- MnS: bulk modulus (experimental) 72 GPa
- Zn (measurement temperature between 1 and 300 K): bulk modulus (experimental) 59.8 GPa
- Sn (298 K): bulk modulus (experimental) 55 GPa
- RbCdF3 (Pm-3m, cubic perovskite, adiabatic, from single-crystal elastic constants, 298 K): bulk modulus (experimental) 61.4 GPa
- KCl (cubic, 298 K): bulk modulus (experimental) 18.4 GPa
- NH4Al(SO4)2(H2O)12 (cubic, adiabatic, from single-crystal constants, 298 K): bulk modulus (experimental) 15.67 GPa